1. Sr4Ti3Nb2O15 (space group R-3m, no. 166): r2SCAN field gradient Vzz (Nb) -2.53 ×10²¹ V/m², field gradient's asymmetry (Nb) 0.00, quadrupole coupling size (Nb) 19.5 MHz, highest NQR line (Nb) 3.26 MHz